Computed values

According to a dielectric-dependent hybrid + spin-orbit coupling, β-Al0.75Ga1.25O3/β-Al1.5Ga0.5O3 on β-Al1.5Ga0.5O3(001) has an electron barrier from the first layer into the second of 0.744 eV, a theoretical first layer's gap of 6.11 eV and a theoretical second layer's gap of 7.04 eV.
At the r2SCAN+rVV10 level, tetragonal AgInSiSe4 (space group I-4) shows a nearest neighbours (Si–Se) of 2.29 Å, a nearest neighbours (In–Se) of 2.61 Å and a nearest neighbours (Ag–Se) of 2.66 Å.
At the HSE06 level, langbeinite-type K2Zn2(SO4)3 shows a theoretical least direct gap of 6.89 eV and a theoretical band gap with spin-orbit coupling of 6.85 eV.
At the r²SCAN level, orthorhombic FeB2 (space group Pmmn) shows a states at the Fermi level of 0.18 per eV per atom.